Simulation summary

At the DFT-PBEsol level, CmS2 (space group P21/m, No. 11) (-0.8% uniaxial strain along [001]) shows a net spin moment of 0.00 Bohr magnetons per atom.
At the DFT-r2SCAN level, Zr2Ni2Rh4B (space group I4/mmm) shows a net spin moment of 0.04 Bohr magnetons per atom.
At the r2SCAN+U level, Ba2CuHgO4 (space group P4/mmm) shows a net spin moment of 0.00 Bohr magnetons per atom.
At the DFT-r2SCAN level, TiFe2Al (space group Fm-3m, No. 225) shows a net spin moment of 0.24 Bohr magnetons per atom. In the lab, TiFe2Al (phase not stated) shows a saturation moment per atom of 0.0275 μB (4.2 K).
According to DFT-r2SCAN, NaLiSb2Se4 (space group R-3m, No. 166) has a net spin moment of 0.00 Bohr magnetons per atom.
According to DFT-r2SCAN, Sc3TaZn3 (space group R3m, No. 160) (remark: the magnetic order is undecided) has a net spin moment of 0.10 Bohr magnetons per atom.
At the DFT-r2SCAN level, VNi3Pd2 (space group Cmmm, No. 65) shows a net spin moment of 0.01 Bohr magnetons per atom.
According to DFT-r2SCAN, YNiCu (space group Cmcm, No. 63) has a net spin moment of 0.00 Bohr magnetons per atom.
According to DFT-r2SCAN, Hf2Co2Ir2InGa (space group P-4m2, No. 115) has a net spin moment of 0.00 Bohr magnetons per atom.
According to r2SCAN+rVV10, InZr4Te8 (space group R-3m, No. 166) has a net spin moment of 0.00 Bohr magnetons per atom.
According to DFT-r2SCAN, Ti6VIr5 (space group Immm) has a net spin moment of 0.00 Bohr magnetons per atom.
According to r2SCANh, PbZn31O16S16 (space group C2) has a net spin moment of 0.00 Bohr magnetons per atom.